trigonal MgZn₂S₃ [P3m1, trigonal] / PET-OMAD-S (machine-learned potential) / frequency of the lowest Γ-point optical mode (negative values denote imaginary frequencies): 58.97 cm^-1 / directionally averaged linear coefficient of thermal expansion (CTE) at 300 K: 5.594 10⁻⁶/K / mode-averaged Grüneisen parameter at T = 300 K: 0.623 / isobaric heat capacity C_p at T = 300 K: 134.34 J/(mol K) / S(298.15 K): 171.90 J/(mol K)